## YCu<sub>6</sub>O<sub>8</sub> (space group Fm-3m, cubic)
r2SCAN results
interband ε<sub>2</sub> at 0.5 eV: 12
interband ε<sub>2</sub> at 0.75 eV: 7.5
interband ε<sub>2</sub> at 1 eV: 8.7
interband ε<sub>2</sub> at 1.25 eV: 7.7
interband ε<sub>2</sub> at 1.5 eV: 5.9
interband ε<sub>2</sub> at 2 eV: 4.7

## Cu6Ga2Al (space group C2/m)
r2SCAN results
interband ε<sub>2</sub> at 3 eV: 10
interband ε<sub>2</sub> at 5 eV: 7.8